Simulation summary

AgIn<sub>3</sub>SnP<sub>4</sub> in R3m; r2SCAN+rVV10; cell volume V (hexagonal axes) 681.2 Å³; number of atoms in the cell 27
ScInS<sub>3</sub> in Cmc2<sub>1</sub>; optB86b-vdW; cell volume V (Z = 4) 464.8 Å³
ScRh<sub>2</sub>Si<sub>2</sub> in Fmmm; HSE; cell volume V (20 atoms) 304.8 Å³; volume per atom 15.24 Å³
KRh<sub>2</sub>P<sub>2</sub> in I4/mmm; PET-OMAD-S (machine-learned potential); cell volume V (10 atoms) 194.1 Å³
BaCoP in P21/c; r²SCAN; cell volume V 282.8 Å³; number of atoms in the cell 12; volume per atom 23.57 Å³
Mg<sub>2</sub>CdSnZn<sub>4</sub>O<sub>8</sub> in P1; PBE+D3; cell volume V (Z = 1) 215.2 Å³
MnGaGe in P4/nmm; GGA-PBEsol; cell volume V (6 atoms) 87.29 Å³
NaCu2TaSe4 in P-42m; r2SCAN+rVV10; cell volume V 214.2 Å³; number of atoms in the cell 8
Pd<sub>5</sub>CuSn<sub>4</sub> in P4/mmm; PET-OMat-S (machine-learned potential); cell volume V 178.6 Å³; number of formula units Z 1; volume per atom 17.86 Å³
NiNbSbO<sub>6</sub> in P4<sub>2</sub>nm; r2SCAN+U; cell volume V 203.8 Å³; number of formula units Z 2
CoCuSn<sub>4</sub> in P4/mmm; rMS-RPBEl; cell volume V (6 atoms) 123.7 Å³; volume per atom 20.61 Å³
potassium thioarsenate in I-42m; r²SCAN; cell volume V (Z = 2) 566.0 Å³; volume per atom 35.37 Å³
In3GaN4 in Pmn21; r2SCAN+rVV10; cell volume V 229.3 Å³; number of formula units Z 2
aluminium oxyfluoride in Pmmn; GGA-PBE; cell volume V 69.84 Å³; number of formula units Z 2
ordered PbSr<sub>0.5</sub>Ca<sub>0.5</sub>Te<sub>2</sub> in P2/m; HSE; cell volume V (8 atoms) 280.6 Å³; volume per atom 35.08 Å³
Cd2Zn3O5 in Imm2; GGA-PBEsol; cell volume V (20 atoms) 267.9 Å³; volume per atom 13.39 Å³
SrC2 in C2/m; GGA-PBEsol; cell volume V 225.5 Å³; number of formula units Z 4; volume per atom 18.79 Å³
AcBr<sub>2</sub>F in R3m; vdW-DF-cx; cell volume V (hexagonal axes) 346.6 Å³; number of atoms in the cell 12
HfZr<sub>4</sub>Cu in P4/mmm; r²SCAN; cell volume V (6 atoms) 126.8 Å³; volume per atom 21.13 Å³
ThAu2 in P6/mmm; PET-OMat-S (machine-learned potential); cell volume V (Z = 1) 68.45 Å³
HfO2 in P3121; GGA-PBEsol; cell volume V 218.8 Å³; number of atoms in the cell 9; volume per atom 24.31 Å³
Zn<sub>8</sub>SeTe<sub>7</sub> in Pmm2; r2SCAN+D4+SOC; cell volume V 439.6 Å³; number of formula units Z 1
Ti<sub>4</sub>Si<sub>3</sub>O in Cmmm; HSE; cell volume V 234.5 Å³; number of formula units Z 2
ordered MoSnS<sub>2.5</sub>Se<sub>1.5</sub> in Cm; rev-vdW-DF2; cell volume V 543.1 Å³; number of atoms in the cell 24